Simulation summary

Fe3 Mn1 (No. 139)
functional: DFT-r2SCAN
states at the Fermi level per eV per atom of its element (Mn 3d): 0.23
states at the Fermi level per eV per atom of its element (Fe 3d): 0.37

Sc2Zn15Al2 (R-3m)
functional: DFT-r2SCAN
states at the Fermi level per eV per atom of its element (Sc 3d): 0.64
states at the Fermi level per eV per atom of its element (Zn 3d): 0.005
states at the Fermi level per eV per atom of its element (Al 3p): 0.16

monoclinic TaS3 (No. 11)
functional: r2SCAN+rVV10
states at the Fermi level per eV per atom of its element (Ta 5d): 0.25
states at the Fermi level per eV per atom of its element (S 3p): 0.040

Au1 Mg4 Zn3 (No. 166)
functional: DFT-r2SCAN
states at the Fermi level per eV per atom of its element (Au 5d): 0.041
states at the Fermi level per eV per atom of its element (Zn 3d): 0.004